Computed values

crystal, symmetry, theory, highest principal long-wave refractive index, energy of the single oscillator that stands for its dispersion [eV]
BaTi6O13, "P-1, No. 2", "r²SCAN with the gap of HSE06, with independent particles", 2.30, 7.4